DFT results

Cu2ZnSnO4 (space group P1) by rMS-RPBEl (remark: doubtful: it includes the strain energy of another functional's geometry) → ΔE relative to the C2/m configuration 18.98 meV per atom